Computed values

## melt-quenched amorphous SiBMgON (29 at.% Si, 9.4 at.% B, 4.3 at.% Mg, 18.9 at.% O and 38.4 at.% N)
r2SCAN+rVV10 results
remark: a learned potential made the glass
harmonic heat capacity (100 K): 0.201 J/(g K)
harmonic heat capacity (150 K): 0.360 J/(g K)
harmonic heat capacity (200 K): 0.505 J/(g K)
harmonic heat capacity (250 K): 0.632 J/(g K)
harmonic heat capacity (300 K): 0.741 J/(g K)
harmonic heat capacity (400 K): 0.907 J/(g K)

## melt-quenched amorphous SiAlON (21.1 at.% Si, 15.9 at.% Al, 56.7 at.% O and 6.3 at.% N)
r2SCAN+rVV10 results
remark: a learned potential made the glass
harmonic heat capacity (500 K): 0.987 J/(g K)
harmonic heat capacity (600 K): 1.05 J/(g K)

## melt-quenched amorphous Se-Sb-As (34 at.% Sb and 22 at.% As, balance Se)
r2SCAN+rVV10 results
remark: a learned potential made the glass
harmonic heat capacity (500 K): 0.266 J/(g K)
harmonic heat capacity (600 K): 0.267 J/(g K)

## melt-quenched amorphous zirconium hafnium niobium yttrium oxide (Zr₀.₃₆Hf₀.₂₆Nb₀.₂₃Y₀.₁₅O₂.₀₄)
r2SCAN+rVV10 results
remark: a learned potential made the glass
harmonic heat capacity (100 K): 0.156 J/(g K)
harmonic heat capacity (150 K): 0.241 J/(g K)
harmonic heat capacity (200 K): 0.307 J/(g K)
harmonic heat capacity (250 K): 0.356 J/(g K)
harmonic heat capacity (300 K): 0.391 J/(g K)
harmonic heat capacity (400 K): 0.436 J/(g K)

## melt-quenched amorphous Te-As-Se (40 at.% As and 18 at.% Se, balance Te)
r2SCAN+rVV10 results
remark: a learned potential made the glass
harmonic heat capacity (100 K): 0.194 J/(g K)
harmonic heat capacity (150 K): 0.222 J/(g K)
harmonic heat capacity (200 K): 0.235 J/(g K)
harmonic heat capacity (250 K): 0.242 J/(g K)
harmonic heat capacity (300 K): 0.246 J/(g K)
harmonic heat capacity (400 K): 0.250 J/(g K)

## melt-quenched amorphous lanthanum hafnium aluminum oxide (La₀.₄₉Hf₀.₃₁Al₀.₂O₁.₆₅₅)
r2SCAN+rVV10 results
remark: a learned potential made the glass
harmonic heat capacity (100 K): 0.154 J/(g K)
harmonic heat capacity (150 K): 0.221 J/(g K)
harmonic heat capacity (200 K): 0.271 J/(g K)
harmonic heat capacity (250 K): 0.307 J/(g K)
harmonic heat capacity (300 K): 0.334 J/(g K)
harmonic heat capacity (400 K): 0.367 J/(g K)

## amorphous Ge31Se53Te16
r2SCAN+rVV10 results
remark: a learned potential made the glass
harmonic heat capacity (500 K): 0.288 J/(g K)
harmonic heat capacity (600 K): 0.290 J/(g K)

## amorphous Ge32As7Se61
r2SCAN+rVV10 results
remark: a learned potential made the glass
harmonic heat capacity (500 K): 0.318 J/(g K)
harmonic heat capacity (600 K): 0.320 J/(g K)

## amorphous La66Ba34 oxide
r2SCAN+rVV10 results
remark: a learned potential made the glass
harmonic heat capacity (100 K): 0.184 J/(g K)
harmonic heat capacity (150 K): 0.246 J/(g K)
harmonic heat capacity (200 K): 0.283 J/(g K)
harmonic heat capacity (250 K): 0.307 J/(g K)
harmonic heat capacity (300 K): 0.321 J/(g K)
harmonic heat capacity (400 K): 0.338 J/(g K)

## melt-quenched amorphous Se-Te-Sb-Ge (20 at.% Te, 17 at.% Sb and 5 at.% Ge, balance Se)
r2SCAN+rVV10 results
remark: a learned potential made the glass
harmonic heat capacity (100 K): 0.199 J/(g K)
harmonic heat capacity (150 K): 0.228 J/(g K)
harmonic heat capacity (200 K): 0.241 J/(g K)
harmonic heat capacity (250 K): 0.247 J/(g K)
harmonic heat capacity (300 K): 0.251 J/(g K)
harmonic heat capacity (400 K): 0.255 J/(g K)

## amorphous B51H28N21 at 2.017 g/cm³
r2SCAN+rVV10 results
remark: a learned potential made the glass
harmonic heat capacity (100 K): 0.188 J/(g K)
harmonic heat capacity (150 K): 0.385 J/(g K)
harmonic heat capacity (200 K): 0.612 J/(g K)
harmonic heat capacity (250 K): 0.845 J/(g K)
harmonic heat capacity (300 K): 1.07 J/(g K)
harmonic heat capacity (400 K): 1.44 J/(g K)

## melt-quenched amorphous aluminum silicon zirconium oxide (Al₀.₅Si₀.₃₈Zr₀.₁₂O₁.₇₅)
r2SCAN+rVV10 results
remark: a learned potential made the glass
harmonic heat capacity (500 K): 0.888 J/(g K)
harmonic heat capacity (600 K): 0.939 J/(g K)

## amorphous Ni55Hf25Zr20
r2SCAN results
remark: a learned potential made the glass
harmonic heat capacity (100 K): 0.179 J/(g K)
harmonic heat capacity (150 K): 0.218 J/(g K)
harmonic heat capacity (200 K): 0.235 J/(g K)
harmonic heat capacity (250 K): 0.244 J/(g K)
harmonic heat capacity (300 K): 0.250 J/(g K)
harmonic heat capacity (400 K): 0.255 J/(g K)

## melt-quenched amorphous Se-Te-Ge (38 at.% Te and 14 at.% Ge, balance Se)
r2SCAN+rVV10 results
remark: a learned potential made the glass
harmonic heat capacity (100 K): 0.194 J/(g K)
harmonic heat capacity (150 K): 0.223 J/(g K)
harmonic heat capacity (200 K): 0.237 J/(g K)
harmonic heat capacity (250 K): 0.244 J/(g K)
harmonic heat capacity (300 K): 0.248 J/(g K)
harmonic heat capacity (400 K): 0.252 J/(g K)

## melt-quenched amorphous Hf-Al-O (cation ratio Hf:Al = 80:20)
r2SCAN+rVV10 results
remark: a learned potential made the glass
harmonic heat capacity (500 K): 0.358 J/(g K)
harmonic heat capacity (600 K): 0.371 J/(g K)

## amorphous As10Ge9In8Te73
r2SCAN+rVV10 results
remark: a learned potential made the glass
harmonic heat capacity (100 K): 0.174 J/(g K)
harmonic heat capacity (150 K): 0.194 J/(g K)
harmonic heat capacity (200 K): 0.202 J/(g K)
harmonic heat capacity (250 K): 0.206 J/(g K)
harmonic heat capacity (300 K): 0.209 J/(g K)
harmonic heat capacity (400 K): 0.211 J/(g K)

## a-Ni₃Nb₂
r2SCAN results
remark: a learned potential made the glass
harmonic heat capacity (500 K): 0.336 J/(g K)
harmonic heat capacity (600 K): 0.339 J/(g K)

## melt-quenched amorphous indium silicon tin zinc oxide (In₀.₅₆Si₀.₂₅Sn₀.₁₁Zn₀.₀₈O₁.₆₄)
r2SCAN+rVV10 results
remark: a learned potential made the glass
harmonic heat capacity (500 K): 0.496 J/(g K)
harmonic heat capacity (600 K): 0.516 J/(g K)

## melt-quenched amorphous zirconium lanthanum aluminum silicon oxide (Zr₀.₃₇La₀.₃₁Al₀.₂₅Si₀.₀₇O₁.₇₂)
r2SCAN+rVV10 results
remark: a learned potential made the glass
harmonic heat capacity (100 K): 0.184 J/(g K)
harmonic heat capacity (150 K): 0.278 J/(g K)
harmonic heat capacity (200 K): 0.352 J/(g K)
harmonic heat capacity (250 K): 0.407 J/(g K)
harmonic heat capacity (300 K): 0.448 J/(g K)
harmonic heat capacity (400 K): 0.501 J/(g K)

## amorphous Si50B21La17Sr12 oxide
r2SCAN+rVV10 results
remark: a learned potential made the glass
harmonic heat capacity (500 K): 0.699 J/(g K)
harmonic heat capacity (600 K): 0.740 J/(g K)

## amorphous Fe36Co32Ta20W12
r2SCAN results
remark: a learned potential made the glass
harmonic heat capacity (100 K): 0.156 J/(g K)
harmonic heat capacity (150 K): 0.200 J/(g K)
harmonic heat capacity (200 K): 0.222 J/(g K)
harmonic heat capacity (250 K): 0.233 J/(g K)
harmonic heat capacity (300 K): 0.240 J/(g K)
harmonic heat capacity (400 K): 0.247 J/(g K)

## melt-quenched amorphous SiZrCaON (28.1 at.% Si, 7.7 at.% Zr, 2.7 at.% Ca, 35.6 at.% O and 25.8 at.% N)
r2SCAN+rVV10 results
remark: a learned potential made the glass
harmonic heat capacity (500 K): 0.792 J/(g K)
harmonic heat capacity (600 K): 0.840 J/(g K)

## melt-quenched amorphous silicon titanium niobium oxide (Si₀.₃₇Ti₀.₃₂Nb₀.₃₁O₂.₁₅₅)
r2SCAN+rVV10 results
remark: a learned potential made the glass
harmonic heat capacity (100 K): 0.233 J/(g K)
harmonic heat capacity (150 K): 0.358 J/(g K)
harmonic heat capacity (200 K): 0.459 J/(g K)
harmonic heat capacity (250 K): 0.538 J/(g K)
harmonic heat capacity (300 K): 0.601 J/(g K)
harmonic heat capacity (400 K): 0.689 J/(g K)

## melt-quenched amorphous tantalum bismuth titanium oxide (Ta₀.₅Bi₀.₃₄Ti₀.₁₆O₂.₀₈)
r2SCAN+rVV10 results
remark: a learned potential made the glass
harmonic heat capacity (500 K): 0.339 J/(g K)
harmonic heat capacity (600 K): 0.350 J/(g K)